With r²SCAN with HSE06 band edges, we obtain for a native Se interstitial (Se_i) in scandium sesquiselenide (No. 12) (under the most favorable growth conditions for the defect) (remark: further charges may be stable) an energy of defect formation with the Fermi level at the gap centre of 1.34 eV.

With r²SCAN+rVV10 with HSE06 band edges, we obtain for a native Ag interstitial (Ag_i) in TlAgTe (No. 62) (under the most favorable growth conditions for the defect) an energy of defect formation with the Fermi level at the gap centre of 0.73 eV.

Calculations on a native Tl interstitial (Tl_i) in Rb3Tl2I5 (No. 12) (under the most favorable growth conditions for the defect) with r²SCAN+rVV10 with HSE06 band edges yield an energy of defect formation with the Fermi level at the gap centre of 0.98 eV.

With r²SCAN+rVV10 with HSE06 band edges, we obtain for vanadium substituting for Al in K3AlAs2 (No. 2) (Wyckoff position 2i (0.17, 0.11, 0.51), at the chemical potential limit that most favours the defect) an energy of defect formation with the Fermi level at the gap centre of 0.14 eV.

Calculations on Ti substituting for Ta (Ti_Ta) in sulvanite-type copper tantalum sulfide (under the most favorable growth conditions for the defect) with r²SCAN with HSE06 band edges (remark: further charges may be stable) yield an energy of defect formation with the Fermi level at the gap centre of -0.32 eV.

With r²SCAN with HSE06 band edges, we obtain for Si vacancy in Zn2SiO4 (I-42d) (in the growth that favours it most) an energy of defect formation with the Fermi level at the gap centre of 6.99 eV.

With r²SCAN+rVV10 with HSE06 band edges, we obtain for O substituting for P (O_P) in AgP15 (No. 2) (Wyckoff position 2i (0.37, 0.55, 0.63), at the chemical potential limit that most favours the defect) an energy of defect formation with the Fermi level at the gap centre of 1.36 eV.

With r²SCAN+rVV10 with HSE06 band edges, we obtain for N substituting for S (N_S) in CdAlSbS (No. 160) (under the most favorable growth conditions for the defect) an energy of defect formation with the Fermi level at the gap centre of 3.08 eV.